Simulation summary

Crystal & Space group & experiment & Method & Result \\
\hline
CsGeVF6 & P1 & - & r²SCAN+U shifted to the HSE06 gap & principal refractive index at 589 nm (axis inclined 41° to c) 1.50; n (λ = 589 nm, E at 59° to b) 1.53; n (λ = 589 nm, E at 32° to b) 1.55 \\
Sr6AsP2N & P2_1/c & - & r²SCAN+rVV10 shifted to the HSE06 gap & refractive index at 589 nm nearly normal to the bc plane 3.07; principal refractive index at 589 nm (axis inclined 3° to c) 3.27; RI at 589 nm (along b) 3.41 \\
sodium lead oxide Na8PbO6 & R-3 & - & r²SCAN shifted to the HSE06 gap & ordinary refractive index at 589 nm 1.93; refractive index n in the crystallographic c direction at λ = 589 nm 1.95 \\
ordered In0.5Al0.5PS4 & P222 & - & r²SCAN+rVV10 shifted to the HSE06 gap & refractive index for 589 nm light polarised parallel to the a-axis 2.15; RI at 589 nm (along b) 2.21; refractive index n in the crystallographic c direction at λ = 589 nm 2.07 \\
Cs2LiIrH6 & P-3m1 & - & r²SCAN shifted to the HSE06 gap & ordinary refractive index at 589 nm 1.83; refractive index n in the crystallographic c direction at λ = 589 nm 1.84 \\
SrAsO3 & Cm & - & r²SCAN shifted to the HSE06 gap & principal refractive index at 589 nm (axis inclined 24° to c) 1.71; refractive index at 589 nm in a direction 55° from the a axis 1.81; RI at 589 nm (along b) 1.86 \\
cerium ruthenium sulfide CeRuS3 & Pnma & - & r²SCAN shifted to the HSE06 gap & refractive index for 589 nm light polarised parallel to the a-axis 3.33; RI at 589 nm (along b) 3.08; refractive index n in the crystallographic c direction at λ = 589 nm 2.82 \\
cesium strontium chromium chloride Cs3SrCr2Cl9 & C2 & - & r²SCAN+U+rVV10 shifted to the HSE06 gap & principal refractive index at 589 nm (axis inclined 33° to c) 1.80; RI at 589 nm (along b) 1.86; refractive index at 589 nm in a direction 31° from the a axis 1.88 \\
Rb2PbO3 & Pnma & - & r²SCAN shifted to the HSE06 gap & refractive index for 589 nm light polarised parallel to the a-axis 2.02; RI at 589 nm (along b) 1.93; refractive index n in the crystallographic c direction at λ = 589 nm 1.96 \\
thallium osmium fluoride TlOsF6 & R-3m & - & r²SCAN shifted to the HSE06 gap & ordinary refractive index at 589 nm 1.71; refractive index n in the crystallographic c direction at λ = 589 nm 1.72 \\
Rb-Au-Tl-Bi compound Rb3Au2TlBi2 & Pm & - & r²SCAN shifted to the HSE06 gap + spin-orbit coupling & refractive index at 589 nm in a direction 20° from the a axis 2.55; RI at 589 nm (along b) 3.52; principal refractive index at 589 nm (axis inclined 42° to c) 3.56 \\
potassium protactinium selenide K3PaSe8 & I-42m & - & r²SCAN+rVV10 shifted to the HSE06 gap & ordinary refractive index at 589 nm 2.61; refractive index n in the crystallographic c direction at λ = 589 nm 3.12 \\
CuScOS & R-3m & - & r²SCAN shifted to the HSE06 gap & ordinary refractive index at 589 nm 2.82; refractive index n in the crystallographic c direction at λ = 589 nm 3.00 \\
Na2Cr2SnSe6 & C2/m & - & r²SCAN shifted to the HSE06 gap & refractive index along c* at a wavelength of 589 nm 2.88; RI at 589 nm (along b) 4.02; refractive index for 589 nm light polarised parallel to the a-axis 4.02 \\
scheelite-type potassium periodate & - & refractive index 1.6205 (tetragonal, single crystal, at 589 nm, in the basal plane, 298 K), refractive index 1.6479 (at 589 nm, along c, 298 K) & r²SCAN shifted to the HSE06 gap & ordinary refractive index at 589 nm 1.75; refractive index n in the crystallographic c direction at λ = 589 nm 1.74 \\
Ag2ZrF6 & C2/c & - & r²SCAN shifted to the HSE06 gap & principal refractive index at 589 nm (axis inclined 25° to c) 1.68; RI at 589 nm (along b) 1.69; refractive index at 589 nm in a direction 29° from the a axis 1.72 \\